First-principles data

When AlN₅P₂Zn (Cm) is calculated with r²SCAN, the volume per atom is 10.8 Å^3/atom.
We ran HSE on Bi on S's site in 2H-WS2 (P63/mmc) and found that its emission bandwidth at 300 K for electron capture by a center of charge 0 is 0.17 eV.
We ran r²SCAN on a (001)-oriented scheelite-type BiF₄Li surface (top layer 2 F, then LiBi) and found that its energy of occupied surface states above the valence band maximum is 0.31 eV and its tensile surface stress τ averaged over in-plane directions is 0.6 N/m.
When LaRhIr2Ga4 (R-3m) is calculated with r²SCAN, the volume-normalized absorption cross section of a small nanosphere in water (400–700 nm) is 17 μm²/μm³ and the volume-normalized absorption cross section of a small nanosphere in water (700–1350 nm) is 5.7 μm²/μm³.
When Al₂BaTe₄ (P2/m) is calculated with r²SCAN+rVV10, the mass density is 4.72 g/cc, the formation energy ΔE_cp relative to the most competing phases is 8 meV atom⁻¹ and the cohesive energy is 3.87 eV per atom.
When LiNbO3-type MgO₃Sn is calculated with r²SCAN (remark: signs depend on the cell's orientation), the ionic contribution to the clamped EO tensor element r13 is -2.40 pm/V, the ionic contribution to the clamped EO tensor element r22 is -0.08 pm/V, the ionic contribution to the clamped EO tensor element r33 is -1.20 pm/V and the ionic contribution to the clamped EO tensor element r51 is -0.06 pm/V.
We ran r²SCAN on Ni₄RhW (C2/m) and found that its D(E_F) with spin-orbit interaction is 0.96 per eV per atom and its cohesion energy calculated with SO coupling is 5.20 eV per atom.
We ran HSE on a C atom occupying an As lattice site (C_As) in ordered InAs₀.₅P₀.₅ (P-4m2) and found that its (−1/0) charge transition level above the VBM is 0.02 eV and its (−1/0) charge transition level below the CBM is 0.86 eV.
We ran r²SCAN+U on Be₂FeO₁₀Si₂Y₂ (P2₁/c) and found that its Y 4d orbital occupancy per atom is 1.1, its occupied Y 4d band center relative to the valence band maximum is -4.42 eV, its Fe 3d orbital occupancy per atom is 6.2, its occupied Fe 3d band center relative to the valence band maximum is -3.04 eV, its Si 3p orbital occupancy per atom is 0.9 and its occupied Si 3p band center relative to the valence band maximum is -6.00 eV.
When the (211) surface of CaPt4Ga2 (P42/mnm) is calculated with GGA-PBEsol, the workfunction is 4.49 eV.
When C₂Ga₂Nb₃Ta (P3m1) is calculated with r²SCAN, the 5d-projected local density of states at the Fermi level per eV per tantalum atom is 0.64, the 4d-projected local density of states at the Fermi level per eV per niobium atom is 0.73, the 4s-projected local density of states at the Fermi level per eV per gallium atom is 0.003, the 4p-projected local density of states at the Fermi level per eV per gallium atom is 0.14 and the 2p-projected local density of states at the Fermi level per eV per carbon atom is 0.064.
When Cl₆CsMgPd (C2) is calculated with r²SCAN+rVV10 shifted to the HSE06 gap, the long-wavelength index of refraction is 1.85, the high-frequency dielectric constant is 3.43, the refractive index at a wavelength of 589 nm is 1.88, the long-wavelength birefringence is 0.088, the birefringence value (Δn) at λ = 589 nm is 0.075 and the E_onset (direct absorption, α = 1/μm) is 1.91 eV.
We ran r²SCAN on Bi₂In₄O₉ (Pbam) and found that its compression modulus is 75 GPa.
We ran r²SCAN shifted to the HSE06 gap on CaO₆Ta₂ (Fm-3m) and found that its E_onset (direct absorption, α = 10/μm) is 4.60 eV, its optical absorption coefficient for vertical transitions at a wavelength of 589 nm is 0.00 per μm and its theoretical maximum power conversion efficiency of a 0.5 μm thick solar cell from direct absorption is 0.1 %.
When LuInS2 (P63/mmc) is calculated with MACE-MPA-0 (machine-learned potential), the formation energy per atom is -1.41 eV per atom.
We ran r²SCAN on Sc4AsPS2 (P2/m) and found that its volume per atom is 18.7 Å^3/atom.